compound  system  theory  remark  result
m-ZrO2  scandium–niobium complex (ScZr–NbZr)  PBE0  -  pair binding energy for (Nb_Zr-Sc_Zr)• from Nb_Zr• + Sc_Zr× (positive if bound) 0.10 eV; pair binding energy for (Nb_Zr-Sc_Zr)× from Nb_Zr• + Sc_Zr′ (positive if bound) 0.26 eV; pair binding energy for (Nb_Zr-Sc_Zr)′ from Nb_Zr× + Sc_Zr′ (positive if bound) 0.04 eV; pair binding energy for (Nb_Zr-Sc_Zr)′′ from Nb_Zr′ + Sc_Zr′ (positive if bound) -0.16 eV
monoclinic HfO2  tantalum–carbon complex (TaHf–CO)  PBE0  C_O–Ta_Hf(+7) may not be converged; the host may rearrange around C_O(+6); C_O(+6) may not be converged  pair binding energy for (C_O-Ta_Hf)••••••• from C_O•••••• + Ta_Hf• (positive if bound) -2.01 eV